Within r²SCAN+rVV10 shifted to the HSE06 gap, C19H10BrCl3O [P-1, No. 2] is found to have a refractive index at long wavelengths of 1.89, an electronic permittivity of 3.59, a refractive index at 589 nm of 1.98, a birefringence at long wavelengths of 0.366, a birefringence at 589 nm of 0.449 and a Abbe number of 12.
Cu2KSc3Se6 [C2/m, No. 12] was studied in r²SCAN shifted to the HSE06 gap, where its refractive index at long wavelengths equals 2.72, its electronic permittivity equals 7.39, its refractive index at 589 nm equals 3.26, its birefringence at long wavelengths equals 0.107, its birefringence at 589 nm equals 0.184 and its onset of direct absorption at 1 per μm equals 1.94 eV.
C7H6FNS [P-1, No. 2] was studied in r²SCAN+rVV10 shifted to the HSE06 gap, where its refractive index at long wavelengths equals 1.89, its electronic permittivity equals 3.59, its refractive index at 589 nm equals 1.98, its birefringence at long wavelengths equals 0.445, its birefringence at 589 nm equals 0.536 and its Abbe number equals 13.
C26H34Br4Ru2 [P-1] was studied in r²SCAN+rVV10 shifted to the HSE06 gap, where its refractive index at long wavelengths equals 1.84, its electronic permittivity equals 3.39, its refractive index at 589 nm equals 1.89, its birefringence at long wavelengths equals 0.137, its birefringence at 589 nm equals 0.159 and its Abbe number equals 22.
Within r²SCAN+U shifted to the HSE06 gap, KZnFeF6 [Imma] is found to have a refractive index at long wavelengths of 1.45, an electronic permittivity of 2.10, a refractive index at 589 nm of 1.46, a birefringence at long wavelengths of 0.013, a birefringence at 589 nm of 0.014 and a Abbe number of 48.
Within r²SCAN shifted to the HSE06 gap, LuScO3 [P63cm] is found to have a refractive index at long wavelengths of 1.95, an electronic permittivity of 3.79, a refractive index at 589 nm of 1.98, a birefringence at long wavelengths of 0.037, a birefringence at 589 nm of 0.042 and a Abbe number of 45.
Measurements on CdGa2Se4 (I-4) find an electronic permittivity of 6.7 (in the basal plane). defect chalcopyrite CdGa2Se4 was studied in r²SCAN+rVV10 shifted to the HSE06 gap, where its refractive index at long wavelengths equals 2.57, its electronic permittivity equals 6.59, its refractive index at 589 nm equals 2.78, its birefringence at long wavelengths equals 0.012, its birefringence at 589 nm equals 0.015 and its onset of direct absorption at 1 per μm equals 2.48 eV.
Within r²SCAN+U shifted to the HSE06 gap, CrCs2N5O15 [P3221, No. 154] is found to have a refractive index at long wavelengths of 1.63, an electronic permittivity of 2.65, a refractive index at 589 nm of 1.65, a birefringence at long wavelengths of 0.094, a birefringence at 589 nm of 0.101 and a Abbe number of 34.